Simulation summary

Formula  Space group  System  Method  Largest moment of an atom by r2SCAN+U+V [μB]
orthorhombic CsRb2VTe4  Pnma, #62  element: V  r²SCAN+U+V (U and V by linear response)  0.00